Simulation summary

B20 chromium monogermanide in P2_13, #198 / DFT-LDA / total spin moment: 0.33 μB/formula unit
monoclinic Ba12GaSi3S20 in Pm, #6 / r2SCAN+rVV10 / magnetic moment: 0.00 μB per formula unit
rhombohedral Ni3Sn in R-3m, #166 / DFT (PBE) (remark: another spin order may be lower) / total magnetic moment per formula unit: 1.08 μB
monoclinic K3Sc2USe6 in C2/m, #12 / r2SCAN+rVV10 / net moment per formula unit: 0.00 μB
MgB2C2N2 in P-3m1 / r2SCAN meta-GGA / magnetic moment per formula unit: 0.00 μB
cubic OsAl in Pm-3m, #221 / r2SCAN meta-GGA / magnetic moment per formula unit: 0.00 μB
tetragonal strontium gallium tantalate in I4/m, #87 / r2SCAN meta-GGA / total spin moment per formula unit: 0.00 μB
hexagonal GdHgCd in P6_3/mmc, #194 / DFT (PBE) / net magnetic moment: 7.34 μB/formula unit
CsRbReS4 in P21/m / r2SCAN+rVV10 / total magnetic moment: 1.00 μB/formula unit
trigonal cadmium diphosphide in P-3m1, #164 / r2SCAN+D4 / total magnetic moment: 0.00 μB/formula unit
monoclinic iron tetrapolyvanadate in C2, #5 / r2SCAN+U / total magnetic moment per formula unit: 0.00 μB
chalcopyrite magnesium silicon arsenide in I-42d, #122 / r2SCAN+rVV10 / magnetic moment: 0.00 μB/formula unit
tetragonal Cs2HgF4 in I4/mmm, #139 / r2SCAN+rVV10 / magnetic moment per formula unit: 0.00 μB
monoclinic barium chromate(V) in C2, #5 / r2SCAN+U / magnetic moment: 2.00 μB/formula unit
VPS3 in C2/m / r2SCAN+rVV10 / magnetic moment: 0.00 μB/formula unit
monoclinic Y2AlCrO6 in P2_1/c, #14 / r2SCAN+U (remark: the magnetic order is undecided) / magnetic moment per formula unit: 0.00 μB
orthorhombic Pd3Pt5Au4 in Pmmm, #47 / r2SCAN meta-GGA (remark: the magnetic order is undecided) / net magnetic moment per f.u.: 1.09 μB
triclinic CoAu2Te5 in P-1, #2 / r2SCAN+rVV10 / total spin moment: 0.00 μB per formula unit
tetragonal barium orthosilicate in I-42m, #121 / HSE06 hybrid DFT / magnetic moment: 0.00 μB per formula unit
rhombohedral AuIn2 in R-3m, #166 / DFT (PBE) / net moment: 0.00 μB/formula unit
triclinic copper tungstate / r2SCAN0 (remark: in its own antiferromagnetic order) / magnetic moment: 0.00 μB per formula unit
Rb4OsO4 in C2/m / vdW-DF-cx (remark: other calculations of this phase find no net moment) / magnetic moment per formula unit: 2.00 μB
MnZn3S2Te2 in R-3m / DFT (PBEsol) (remark: another spin order may be lower) / net moment per formula unit: 4.95 μB
cuprite cuprous oxide / r2SCAN+U / total spin moment: 0.00 μB/formula unit
trigonal NaHgNiF6 in P-31c, #163 / PBE+U / net moment: 0.00 μB/formula unit
spinel ZnCr2Se4 / HSE06 hybrid DFT / magnetic moment: 6.00 μB per formula unit
tetragonal Fe2Ir2Mn2AlGa in P-4m2, #115 / OFR2 (remark: another spin order may be lower) / net magnetic moment: 12.22 μB per formula unit
Gd3AlVS7 in P63 / r2SCAN meta-GGA / magnetic moment per formula unit: 0.00 μB
monoclinic PdPtCu in C2/m, #12 / r2SCAN meta-GGA / net magnetic moment: 0.00 μB per formula unit
trigonal Hf4VS8Te2 in P3m1, #156 / HSE06 hybrid DFT (remark: another spin order may be lower) / magnetic moment per formula unit: 1.61 μB
orthorhombic Ta2ON2 in Pnma, #62 / r2SCAN meta-GGA / net magnetic moment: 0.00 μB per formula unit
trigonal Ti2PTe2 in P-3m1, #164 / r2SCAN+rVV10 / total spin moment: 0.00 μB/formula unit